GaTi2V2Se8 (gallium titanium vanadium selenide) in Imm2 was studied in r2SCAN meta-GGA, where its theoretical bandgap energy equals 0.21 eV.

The (100) facet of FeRh2Pt intermetallic in I-4m2 (3.8-Å-thick slab) was studied in vdW-DF2, where its theoretical bandgap energy equals 0.00 eV.

MgXe7I8F56 in C2/m was studied in HSE06 hybrid DFT, where its theoretical bandgap energy equals 4.83 eV.

Within revPBE0, CaMg2Sb2 in P-3m1 (+1.5% uniaxial strain along [11-20], other dimensions held) is found to have a theoretical bandgap energy of 1.89 eV.